First-principles data

1. ZnNi₂O₄ (I4₁/a): r2SCAN+U (remark: Some of its fitted couplings may be false, so none of these values can be relied on) mean atomic spin moment of nickel including its induced spin density 1 Bohr magnetons
2. V₂CoPt (P4/mmm): DFT (r2SCAN) (remark: With all its spins parallel, the crystal lies 21 meV per spin above this order in r2SCAN, which is far less than in the model. So its spins don't follow the model, and none of these values can be relied on) mean atomic spin moment of vanadium including its induced spin density 0.70 Bohr magnetons, mean atomic spin moment of cobalt including its induced spin density 1.22 Bohr magnetons
3. TlSrLaCuO5 (P4mm): DFT (r2SCAN) mean atomic spin moment of copper including its induced spin density 0.60 Bohr magnetons
4. NiCo2O6 (C2/m): r2SCAN+U+rVV10 mean atomic spin moment of cobalt including its induced spin density 1 Bohr magnetons
5. Na₂WCl₆ (P2₁/c): r2SCAN+U+rVV10 mean atomic spin moment of tungsten including its induced spin density 2 Bohr magnetons
6. Eu₂(CN₂)Br₂ (C2/m): r2SCAN+U mean atomic spin moment of europium including its induced spin density 6.99 Bohr magnetons
7. GdBi2O4Br (P4/mmm): DFT (r2SCAN) mean atomic spin moment of gadolinium including its induced spin density 7 Bohr magnetons
8. CuNiSeS (R3m): DFT (r2SCAN) mean atomic spin moment of nickel including its induced spin density 1.28 Bohr magnetons